First-principles data

When tetragonal BaTiO3(100) (distorted by relaxation) on top of orthorhombic SrRuO3(010) is calculated with r2SCAN+rVV10 (remark: this method missed its lab check), the electronic permittivity of the film's bulk crystal along the normal is 5.81.